Calculated properties

Formula; Symmetry; Functional; Result
RuNb3S6; P6322; r²SCAN; "states at the Fermi level per eV per atom of its element (Ru 4d) 0.74; states at the Fermi level per eV per atom of its element (Nb 4d) 0.33; states at the Fermi level per eV per atom of its element (S 3p) 0.11"
Pr2Ni3Ge5; Ibam; r²SCAN; "states at the Fermi level per eV per atom of its element (Pr 5d) 0.29; states at the Fermi level per eV per atom of its element (Ni 3d) 0.39; states at the Fermi level per eV per atom of its element (Ge 4s) 0.043; states at the Fermi level per eV per atom of its element (Ge 4p) 0.18"
ScNi2Sn; P63/mmc; r²SCAN; "states at the Fermi level per eV per atom of its element (Sc 3d) 0.61; states at the Fermi level per eV per atom of its element (Ni 3d) 0.41; states at the Fermi level per eV per atom of its element (Sn 5s) 0.020; states at the Fermi level per eV per atom of its element (Sn 5p) 0.46"
LaAuAs2; P4/nmm; r²SCAN; "states at the Fermi level per eV per atom of its element (La 5d) 0.13; states at the Fermi level per eV per atom of its element (La 4f) 0.062; states at the Fermi level per eV per atom of its element (Au 5d) 0.069; states at the Fermi level per eV per atom of its element (As 4s) 0.021; states at the Fermi level per eV per atom of its element (As 4p) 0.30"
Ca2GaN; P21/m; r²SCAN; "states at the Fermi level per eV per atom of its element (Ca 3d) 0.13; states at the Fermi level per eV per atom of its element (Ga 4s) 0.080; states at the Fermi level per eV per atom of its element (Ga 4p) 0.84; states at the Fermi level per eV per atom of its element (N 2p) 0.075"
Ca3La2Pt4; P21/c; r²SCAN; "states at the Fermi level per eV per atom of its element (Ca 3d) 0.19; states at the Fermi level per eV per atom of its element (La 5d) 0.55; states at the Fermi level per eV per atom of its element (La 4f) 0.052; states at the Fermi level per eV per atom of its element (Pt 5d) 0.076"
La6Cu5Au; Immm; r²SCAN; "states at the Fermi level per eV per atom of its element (La 5d) 0.93; states at the Fermi level per eV per atom of its element (La 4f) 0.13; states at the Fermi level per eV per atom of its element (Cu 3d) 0.12; states at the Fermi level per eV per atom of its element (Au 5d) 0.096"
Sc2Co5InSi2; P4/mbm; r²SCAN; "states at the Fermi level per eV per atom of its element (Sc 3d) 0.40; states at the Fermi level per eV per atom of its element (Co 3d) 0.34; states at the Fermi level per eV per atom of its element (In 5s) 0.026; states at the Fermi level per eV per atom of its element (In 5p) 0.095; states at the Fermi level per eV per atom of its element (Si 3p) 0.13"
Sc6Ni2Cu; Immm; r²SCAN; "states at the Fermi level per eV per atom of its element (Sc 3d) 1.15; states at the Fermi level per eV per atom of its element (Ni 3d) 0.31; states at the Fermi level per eV per atom of its element (Cu 3d) 0.17"
Zr5In4; P63/mcm; r²SCAN; "states at the Fermi level per eV per atom of its element (Zr 4d) 1.08; states at the Fermi level per eV per atom of its element (In 5s) 0.018; states at the Fermi level per eV per atom of its element (In 5p) 0.30"
Zr9Mo4B; P63/mmc; r²SCAN; "states at the Fermi level per eV per atom of its element (Zr 4d) 0.63; states at the Fermi level per eV per atom of its element (Mo 4d) 0.65; states at the Fermi level per eV per atom of its element (B 2p) 0.35"
Ti6IrSe2; P-62m; r²SCAN; "states at the Fermi level per eV per atom of its element (Ti 3d) 0.70; states at the Fermi level per eV per atom of its element (Ir 5d) 0.26; states at the Fermi level per eV per atom of its element (Se 4p) 0.032"
TaVB; Pnma; r²SCAN; "states at the Fermi level per eV per atom of its element (Ta 5d) 0.47; states at the Fermi level per eV per atom of its element (V 3d) 0.94; states at the Fermi level per eV per atom of its element (B 2p) 0.14"
Sc2ZrCo; Pnma; r²SCAN; "states at the Fermi level per eV per atom of its element (Sc 3d) 0.80; states at the Fermi level per eV per atom of its element (Zr 4d) 1.19; states at the Fermi level per eV per atom of its element (Co 3d) 0.58"
lautite (CuAsS); Pnma; r²SCAN; "states at the Fermi level per eV per atom of its element (Cu 3d) 0.010; states at the Fermi level per eV per atom of its element (As 4s) 0.002; states at the Fermi level per eV per atom of its element (As 4p) 0.018; states at the Fermi level per eV per atom of its element (S 3p) 0.013"
AgGaAl14; Amm2; r²SCAN; "states at the Fermi level per eV per atom of its element (Ag 4d) 0.088; states at the Fermi level per eV per atom of its element (Ga 4s) 0.11; states at the Fermi level per eV per atom of its element (Ga 4p) 0.25; states at the Fermi level per eV per atom of its element (Al 3p) 0.25"
CaMg3In9; C2/m; r²SCAN; "states at the Fermi level per eV per atom of its element (Ca 3d) 0.29; states at the Fermi level per eV per atom of its element (In 5s) 0.13; states at the Fermi level per eV per atom of its element (In 5p) 0.33"
FeAlSb6; C2/m; r2SCAN+rVV10; "states at the Fermi level per eV per atom of its element (Fe 3d) 0.94; states at the Fermi level per eV per atom of its element (Al 3p) 0.075; states at the Fermi level per eV per atom of its element (Sb 5s) 0.021; states at the Fermi level per eV per atom of its element (Sb 5p) 0.24"
CuAu3Zn6; P21/m; r²SCAN; "states at the Fermi level per eV per atom of its element (Cu 3d) 0.076; states at the Fermi level per eV per atom of its element (Au 5d) 0.059; states at the Fermi level per eV per atom of its element (Zn 3d) 0.005"
La12Ni6Ga; Im-3; r²SCAN; "states at the Fermi level per eV per atom of its element (La 5d) 1.00; states at the Fermi level per eV per atom of its element (La 4f) 0.11; states at the Fermi level per eV per atom of its element (Ni 3d) 0.25; states at the Fermi level per eV per atom of its element (Ga 4s) 0.047; states at the Fermi level per eV per atom of its element (Ga 4p) 0.41"
K4Np3VS8; R-3m; r2SCAN+rVV10; "states at the Fermi level per eV per atom of its element (Np 6d) 0.071; states at the Fermi level per eV per atom of its element (Np 5f) 0.75; states at the Fermi level per eV per atom of its element (V 3d) 0.20; states at the Fermi level per eV per atom of its element (S 3p) 0.061"
Ti2Cr4Si5; Ibam; r²SCAN; "states at the Fermi level per eV per atom of its element (Ti 3d) 0.77; states at the Fermi level per eV per atom of its element (Cr 3d) 0.98; states at the Fermi level per eV per atom of its element (Si 3p) 0.073"
Hf3Ni7As4; C2/m; r²SCAN; "states at the Fermi level per eV per atom of its element (Hf 5d) 0.44; states at the Fermi level per eV per atom of its element (Ni 3d) 0.50; states at the Fermi level per eV per atom of its element (As 4s) 0.023; states at the Fermi level per eV per atom of its element (As 4p) 0.17"
AgNiPtO4; Imma; r2SCAN+U; "states at the Fermi level per eV per atom of its element (Ag 4d) 0.40; states at the Fermi level per eV per atom of its element (Ni 3d) 0.15; states at the Fermi level per eV per atom of its element (Pt 5d) 0.21; states at the Fermi level per eV per atom of its element (O 2p) 0.22"
Pd4Au3; Immm; r²SCAN; "states at the Fermi level per eV per atom of its element (Pd 4d) 1.25; states at the Fermi level per eV per atom of its element (Au 5d) 0.31"
MgPd3Au2; P-62m; r²SCAN; "states at the Fermi level per eV per atom of its element (Pd 4d) 0.41; states at the Fermi level per eV per atom of its element (Au 5d) 0.069"
La8Au2In; C2/m; r²SCAN; "states at the Fermi level per eV per atom of its element (La 5d) 0.83; states at the Fermi level per eV per atom of its element (La 4f) 0.094; states at the Fermi level per eV per atom of its element (Au 5d) 0.073; states at the Fermi level per eV per atom of its element (In 5s) 0.022; states at the Fermi level per eV per atom of its element (In 5p) 0.38"
UCuSb2; P21/m; r²SCAN; "states at the Fermi level per eV per atom of its element (U 6d) 0.25; states at the Fermi level per eV per atom of its element (U 5f) 0.93; states at the Fermi level per eV per atom of its element (Cu 3d) 0.053; states at the Fermi level per eV per atom of its element (Sb 5s) 0.018; states at the Fermi level per eV per atom of its element (Sb 5p) 0.17"
SrPd2Al; P63/mmc; r²SCAN; "states at the Fermi level per eV per atom of its element (Sr 4d) 0.38; states at the Fermi level per eV per atom of its element (Pd 4d) 0.16; states at the Fermi level per eV per atom of its element (Al 3p) 0.52"
CaCoIn5; P4/mmm; r²SCAN; "states at the Fermi level per eV per atom of its element (Ca 3d) 0.27; states at the Fermi level per eV per atom of its element (Co 3d) 0.78; states at the Fermi level per eV per atom of its element (In 5s) 0.046; states at the Fermi level per eV per atom of its element (In 5p) 0.21"
SrNiGa; P4/nmm; r²SCAN; "states at the Fermi level per eV per atom of its element (Sr 4d) 0.61; states at the Fermi level per eV per atom of its element (Ni 3d) 0.63; states at the Fermi level per eV per atom of its element (Ga 4s) 0.038; states at the Fermi level per eV per atom of its element (Ga 4p) 0.67"
InGaRhS4; Imma; r²SCAN; "states at the Fermi level per eV per atom of its element (In 5s) 0.004; states at the Fermi level per eV per atom of its element (In 5p) 0.033; states at the Fermi level per eV per atom of its element (Ga 4s) 0.22; states at the Fermi level per eV per atom of its element (Ga 4p) 0.13; states at the Fermi level per eV per atom of its element (Rh 4d) 0.68; states at the Fermi level per eV per atom of its element (S 3p) 0.14"